Q: What does HSE06 give for an Al-for-Zn substitution (Al_Zn) (site 2 of 4) in Zn4Cd2STe5 (P1) (1 in 8)?
A: The calculated widest band gap in the vicinity of the Fermi level is 1.546 eV and the calculated HOMO-LUMO gap is 0.000 eV.

Task: estimate the r2SCAN result for a neutral S vacancy (V_S) (next to 1 Ca and 5 Pb) in Pb4CaS5 (I4/m) (30-atom cell).
Answer: calculated widest band gap in the vicinity of the Fermi level 0.758 eV and calculated HOMO-LUMO gap 0.758 eV

Q: What does HSE06 give for CdHg2Te3 (Pm)?
A: The calculated widest band gap in the vicinity of the Fermi level is 0.388 eV and the calculated HOMO-LUMO gap is 0.388 eV.

Q: What does HSE06 give for a neutral Cl vacancy (V_Cl) (4-fold site) in Sr4OCl6 (P63mc) (44-atom cell)?
A: The calculated widest band gap in the vicinity of the Fermi level is 4.071 eV, the calculated HOMO-LUMO gap is 1.142 eV, the total magnetization of the cell is 1 Bohr magnetons and the highest spin magnetic moment among all atomic sites is 0.023 Bohr magnetons.